{"formula": "copper(II) tungstate (CuWO₄)", "sg": "P1̄", "case": "at 600 K", "xc": "DFT-r2SCAN", "third- to second-order force ratio F3/F2 in percent at classical thermal displacements": 20, "Γ_4ph as a percentage of Γ_total for heat-carrying phonons": 15, "percentage of lattice thermal conductivity from wave-like tunnelling": 15}
{"formula": "TmBi₂O₄I", "sg": "P4/mmm", "case": "at 600 K", "xc": "DFT-r2SCAN", "third- to second-order force ratio F3/F2 in percent at classical thermal displacements": 22, "Γ_4ph as a percentage of Γ_total for heat-carrying phonons": 16, "percentage of lattice thermal conductivity from wave-like tunnelling": 13}
{"formula": "Sr₃ZnNiO₆", "sg": "R3̄c", "case": "at 600 K", "xc": "r2SCAN+U", "third- to second-order force ratio F3/F2 in percent at classical thermal displacements": 20, "Γ_4ph as a percentage of Γ_total for heat-carrying phonons": 13, "percentage of lattice thermal conductivity from wave-like tunnelling": 24}
{"formula": "LaCu₂O₄", "sg": "C2/c", "case": "at 300 K", "xc": "DFT-r2SCAN", "third- to second-order force ratio F3/F2 in percent at classical thermal displacements": 17, "Γ_4ph as a percentage of Γ_total for heat-carrying phonons": 3, "percentage of lattice thermal conductivity from wave-like tunnelling": 2}
{"formula": "OsGa₃", "sg": "P4₂/mnm", "case": "at 300 K", "xc": "DFT-r2SCAN", "third- to second-order force ratio F3/F2 in percent at classical thermal displacements": 14, "Γ_4ph as a percentage of Γ_total for heat-carrying phonons": 5, "percentage of lattice thermal conductivity from wave-like tunnelling": 3}
{"formula": "BaCa₂As₂", "sg": "P3̄m1", "case": "at 300 K", "xc": "r2SCAN+rVV10", "third- to second-order force ratio F3/F2 in percent at classical thermal displacements": 19, "Γ_4ph as a percentage of Γ_total for heat-carrying phonons": 8, "percentage of lattice thermal conductivity from wave-like tunnelling": 2}
{"formula": "Sr₃Al₂As₄", "sg": "C2/c", "case": "at 300 K", "xc": "r2SCAN+rVV10", "third- to second-order force ratio F3/F2 in percent at classical thermal displacements": 19, "Γ_4ph as a percentage of Γ_total for heat-carrying phonons": 10, "percentage of lattice thermal conductivity from wave-like tunnelling": 9}
{"formula": "famatinite Cu₃SbS₄", "sg": "I4̄2m", "case": "at 300 K", "xc": "DFT-r2SCAN", "third- to second-order force ratio F3/F2 in percent at classical thermal displacements": 25, "Γ_4ph as a percentage of Γ_total for heat-carrying phonons": 20, "percentage of lattice thermal conductivity from wave-like tunnelling": 3}
{"formula": "sodium hexahydroxyplatinate(IV) (Na₂Pt(OH)₆)", "sg": "P3̄", "case": "at 300 K", "xc": "r2SCAN+rVV10", "third- to second-order force ratio F3/F2 in percent at classical thermal displacements": 19}
{"formula": "MgZnV4O10", "sg": "Amm2", "case": "at 300 K", "xc": "r2SCAN+U", "third- to second-order force ratio F3/F2 in percent at classical thermal displacements": 15, "Γ_4ph as a percentage of Γ_total for heat-carrying phonons": 25, "percentage of lattice thermal conductivity from wave-like tunnelling": 12}
{"formula": "Ca₃ZnGe₅O₁₄", "sg": "P321", "case": "at 300 K", "xc": "DFT-r2SCAN", "third- to second-order force ratio F3/F2 in percent at classical thermal displacements": 15, "Γ_4ph as a percentage of Γ_total for heat-carrying phonons": 14, "percentage of lattice thermal conductivity from wave-like tunnelling": 47}
{"formula": "BaMnO2Br", "sg": "Cmcm", "case": "at 600 K", "xc": "r2SCAN+U", "third- to second-order force ratio F3/F2 in percent at classical thermal displacements": 25, "Γ_4ph as a percentage of Γ_total for heat-carrying phonons": 25, "percentage of lattice thermal conductivity from wave-like tunnelling": 10}
{"formula": "Li₄SrP₂", "sg": "R3̄m", "case": "at 600 K", "xc": "DFT-r2SCAN", "third- to second-order force ratio F3/F2 in percent at classical thermal displacements": 27, "Γ_4ph as a percentage of Γ_total for heat-carrying phonons": 12, "percentage of lattice thermal conductivity from wave-like tunnelling": 17}
{"formula": "O3-NaScO₂", "case": "at 300 K", "xc": "DFT-r2SCAN", "third- to second-order force ratio F3/F2 in percent at classical thermal displacements": 16, "Γ_4ph as a percentage of Γ_total for heat-carrying phonons": 9, "percentage of lattice thermal conductivity from wave-like tunnelling": 2}
{"formula": "La₅Mo₂O₁₂", "sg": "P1", "case": "at 600 K", "xc": "r2SCAN+U", "third- to second-order force ratio F3/F2 in percent at classical thermal displacements": 24, "Γ_4ph as a percentage of Γ_total for heat-carrying phonons": 8, "percentage of lattice thermal conductivity from wave-like tunnelling": 26}
{"formula": "beta-NaFeO2-type magnesium silicon nitride", "case": "at 300 K", "xc": "DFT-r2SCAN", "third- to second-order force ratio F3/F2 in percent at classical thermal displacements": 12, "Γ_4ph as a percentage of Γ_total for heat-carrying phonons": 2, "percentage of lattice thermal conductivity from wave-like tunnelling": 1}
{"formula": "Ag3TaSe3S", "sg": "R3m", "case": "at 300 K", "xc": "r2SCAN+rVV10", "third- to second-order force ratio F3/F2 in percent at classical thermal displacements": 20, "Γ_4ph as a percentage of Γ_total for heat-carrying phonons": 35, "percentage of lattice thermal conductivity from wave-like tunnelling": 4}
{"formula": "BiInIrO₆", "sg": "P3̄1c", "case": "at 600 K", "xc": "DFT-r2SCAN", "third- to second-order force ratio F3/F2 in percent at classical thermal displacements": 23, "Γ_4ph as a percentage of Γ_total for heat-carrying phonons": 22, "percentage of lattice thermal conductivity from wave-like tunnelling": 46}
{"formula": "Mn₂FeWO₆", "sg": "P1", "case": "at 300 K", "xc": "r2SCAN+U", "third- to second-order force ratio F3/F2 in percent at classical thermal displacements": 18, "Γ_4ph as a percentage of Γ_total for heat-carrying phonons": 8, "percentage of lattice thermal conductivity from wave-like tunnelling": 14}
{"formula": "BaNi2(PO4)2", "sg": "R-3", "case": "at 600 K", "xc": "r2SCAN+U", "third- to second-order force ratio F3/F2 in percent at classical thermal displacements": 19, "Γ_4ph as a percentage of Γ_total for heat-carrying phonons": 15, "percentage of lattice thermal conductivity from wave-like tunnelling": 15}
{"formula": "defect chalcopyrite cadmium gallium sulfide", "case": "at 300 K", "xc": "DFT-r2SCAN", "third- to second-order force ratio F3/F2 in percent at classical thermal displacements": 18, "Γ_4ph as a percentage of Γ_total for heat-carrying phonons": 11, "percentage of lattice thermal conductivity from wave-like tunnelling": 1}
{"formula": "MnNbO4", "sg": "C2/m", "case": "at 600 K", "xc": "r2SCAN+U", "third- to second-order force ratio F3/F2 in percent at classical thermal displacements": 22, "Γ_4ph as a percentage of Γ_total for heat-carrying phonons": 10, "percentage of lattice thermal conductivity from wave-like tunnelling": 17}
{"formula": "Mg₂ZnSe₂S", "sg": "Cmc2₁", "case": "at 300 K", "xc": "DFT-r2SCAN", "third- to second-order force ratio F3/F2 in percent at classical thermal displacements": 21, "Γ_4ph as a percentage of Γ_total for heat-carrying phonons": 11, "percentage of lattice thermal conductivity from wave-like tunnelling": 1}
{"formula": "Cu₂MgSiSe₂S₂", "sg": "Fmm2", "case": "at 600 K", "xc": "DFT-r2SCAN", "third- to second-order force ratio F3/F2 in percent at classical thermal displacements": 28, "Γ_4ph as a percentage of Γ_total for heat-carrying phonons": 25, "percentage of lattice thermal conductivity from wave-like tunnelling": 8}
{"formula": "Y3ONSe2", "sg": "C2/m", "case": "at 600 K", "xc": "DFT-r2SCAN", "third- to second-order force ratio F3/F2 in percent at classical thermal displacements": 21, "Γ_4ph as a percentage of Γ_total for heat-carrying phonons": 17, "percentage of lattice thermal conductivity from wave-like tunnelling": 12}
{"formula": "Ba₅Os₃O₁₅Cl", "sg": "P6₃cm", "case": "at 300 K", "xc": "DFT-r2SCAN", "third- to second-order force ratio F3/F2 in percent at classical thermal displacements": 17, "Γ_4ph as a percentage of Γ_total for heat-carrying phonons": 10, "percentage of lattice thermal conductivity from wave-like tunnelling": 29}
{"formula": "orthorhombic perovskite sodium trifluorozincate", "case": "at 300 K", "xc": "DFT-r2SCAN", "third- to second-order force ratio F3/F2 in percent at classical thermal displacements": 25, "Γ_4ph as a percentage of Γ_total for heat-carrying phonons": 22, "percentage of lattice thermal conductivity from wave-like tunnelling": 34}
{"formula": "NiPtF₆", "sg": "P3̄1c", "case": "at 300 K", "xc": "r2SCAN+U", "third- to second-order force ratio F3/F2 in percent at classical thermal displacements": 16, "Γ_4ph as a percentage of Γ_total for heat-carrying phonons": 7, "percentage of lattice thermal conductivity from wave-like tunnelling": 5}
{"formula": "La₂HfSe₅", "sg": "Pnma", "case": "at 600 K", "xc": "DFT-r2SCAN", "third- to second-order force ratio F3/F2 in percent at classical thermal displacements": 22, "Γ_4ph as a percentage of Γ_total for heat-carrying phonons": 16, "percentage of lattice thermal conductivity from wave-like tunnelling": 37}
{"formula": "β-mercury tetraborate", "case": "at 600 K", "xc": "DFT-r2SCAN", "third- to second-order force ratio F3/F2 in percent at classical thermal displacements": 14, "Γ_4ph as a percentage of Γ_total for heat-carrying phonons": 13, "percentage of lattice thermal conductivity from wave-like tunnelling": 22}
{"formula": "calcium dioxide (CaO₂)", "sg": "C2/c", "case": "at 300 K", "xc": "DFT-r2SCAN", "third- to second-order force ratio F3/F2 in percent at classical thermal displacements": 22, "Γ_4ph as a percentage of Γ_total for heat-carrying phonons": 12, "percentage of lattice thermal conductivity from wave-like tunnelling": 2}
{"formula": "moganite-type aluminum orthophosphate", "sg": "P2/c", "case": "at 600 K", "xc": "DFT-r2SCAN", "third- to second-order force ratio F3/F2 in percent at classical thermal displacements": 18}